- Hf2ZrN in Cmmm: Eliashberg theory (on r2SCAN's linear response, with PBEsol's spin-orbit correction) r2SCAN electronic specific heat coefficient γ, including any spin-orbit correction 4.78 mJ/(mol K²), r2SCAN superconducting critical temperature from the anisotropic Eliashberg equations with any spin–orbit coupling (SOC) correction applied 0.0 K, λ 0.30, isotropic Migdal–Eliashberg critical temperature 0.0 K, electron–phonon coupling constant times mean square phonon energy (r2SCAN, including any spin–orbit correction) 266 meV², r2SCAN logarithmically averaged phonon energy ħω_log, with the spin-orbit coupling correction if any 20.5 meV
- Y6IrCd5 in Immm: Eliashberg theory (on r2SCAN's linear response, with PBEsol's spin-orbit correction) r2SCAN electronic specific heat coefficient γ, including any spin-orbit correction 22.63 mJ/(mol K²), r2SCAN superconducting critical temperature from the anisotropic Eliashberg equations with any spin–orbit coupling (SOC) correction applied 0.1 K, λ 0.38, isotropic Migdal–Eliashberg critical temperature 0.1 K, clean-limit London penetration depth 82 nm, r2SCAN superconducting coherence length in the clean limit, including any spin-orbit correction 3175 nm
- Mg3B2O2 in R-3m, spin-orbit: if heavy: r2SCAN with the coupling to phonons r2SCAN electronic specific heat coefficient γ, including any spin-orbit correction 2.06 mJ/(mol K²)
- Zr5Sb3S in P63/mcm: Eliashberg theory (on r2SCAN's linear response, with PBEsol's spin-orbit correction) r2SCAN electronic specific heat coefficient γ, including any spin-orbit correction 14.87 mJ/(mol K²), r2SCAN superconducting critical temperature from the anisotropic Eliashberg equations with any spin–orbit coupling (SOC) correction applied 1.3 K, λ 0.51, isotropic Migdal–Eliashberg critical temperature 1.2 K, clean-limit London penetration depth (r2SCAN, with any spin-orbit correction) 89 nm, r2SCAN superconducting coherence length in the clean limit, including any spin-orbit correction 268 nm
- D019 Ti3In: r2SCAN with the coupling to phonons r2SCAN electronic specific heat coefficient γ, including any spin-orbit correction 7.98 mJ/(mol K²)